{"formula": "barium magnesium carbonate", "sg": "No. 148", "xc": "r2SCAN meta-GGA", "elastic constant (C15) [GPa]": -7.4}
{"formula": "α-ThC2", "sg": "C2/c", "xc": "r2SCAN meta-GGA", "percent change of axes for 1 percent of volume (a)": 0.32, "percent change of axes for 1 percent of volume (b)": 0.30, "percent change of axes for 1 percent of volume (c)": 0.33}
{"formula": "ordered NaSr0.5Ca0.5Sb", "sg": "No. 115", "case": "1 + 1 superlattice", "xc": "HSE06 hybrid DFT", "density [g/cm³]": 3.276, "mean distance to the nearest neighbour [Å]": 3.237, "lattice constant a [Å]": 5.309, "lattice constant c [Å]": 7.501, "mean distance from Ca to its 4 nearest neighbours [Å]": 3.209, "mean distance from Sr to its 4 nearest neighbours [Å]": 3.293}
{"formula": "Pt5Cu4Ga", "sg": "No. 123", "xc": "r2SCAN meta-GGA", "electrons per atom (filled shells, Ga 4p)": 2.2, "band centre from the Fermi level (filled shells, Ga 4p) [eV]": -5.40}
{"formula": "LaTcO5", "sg": "Cc", "xc": "r2SCAN with independent particles and HSE06's gap", "spread of the onset of absorption between polarisations [eV]": 0.98, "electronic permittivity by independent particles": 5.42, "limiting solar efficiency of a film 500 nm thick [%]": 6.9, "absorption coefficient at 589 nm [per μm]": 0.00}
{"formula": "Ni5Ir2Zn", "sg": "No. 42", "xc": "r2SCAN meta-GGA", "elastic constant (C11) [GPa]": 386, "elastic constant (C12) [GPa]": 174, "elastic constant (C13) [GPa]": 182, "elastic constant (C22) [GPa]": 360, "elastic constant (C23) [GPa]": 128, "elastic constant (C33) [GPa]": 357}
{"formula": "Ni5CuAl6", "sg": "No. 65", "xc": "r2SCAN meta-GGA", "field gradient Vzz (Cu) [×10²¹ V/m²]": -0.10, "field gradient's asymmetry (Cu)": 0.66, "quadrupole coupling size (Cu) [MHz]": 0.513, "highest NQR line (Cu) [MHz]": 0.274}
{"formula": "Mg4TiRh5", "sg": "No. 123", "xc": "r2SCAN meta-GGA", "states at the Fermi level [per eV per atom]": 0.40}
{"formula": "PdAu6", "sg": "No. 123", "xc": "r2SCAN meta-GGA", "colour CIELAB (L*)": 79, "colour CIELAB (a*)": 2, "colour CIELAB (b*)": 3, "colour CIELAB (C*)": 3}
{"formula": "HfTiO4", "sg": "P21212", "xc": "r2SCAN meta-GGA", "calculated least direct gap [eV]": 3.10, "calculated band gap with spin-orbit coupling [eV]": 3.10, "measured": "HfTiO4 (orthorhombic, Pbcn): optical gap 3.42 eV (film, annealed, indirect allowed transition, XPS Hf:Ti 0.38:0.62, optical absorption)"}
{"formula": "4Hb-tantalum(IV) sulfide", "case": "+1.5% biaxial strain in the (0001) plane", "xc": "DFT-LDA", "density of states within about 0.4 eV of the Fermi level [states/eV per atom]": 0.550}
{"formula": "Sc6ZnP2Se3", "sg": "C2/m", "xc": "r2SCAN meta-GGA", "field gradient Vzz (Zn) [×10²¹ V/m²]": 3.62, "field gradient's asymmetry (Zn)": 0.89, "quadrupole coupling size (Zn) [MHz]": 10.7, "highest NQR line (Zn) [MHz]": 2.88, "field gradient Vzz (P) [×10²¹ V/m²]": 0.22, "field gradient's asymmetry (P)": 0.76}